Computed values

With DFT-r2SCAN, we obtain for cubic CsPaO3 (space group No. 221) a magnetic moment of 0.00 μB/formula unit. With DFT-r2SCAN, we obtain for hexagonal Sc2BiAs (space group No. 194) a magnetic moment of 0.00 μB/formula unit.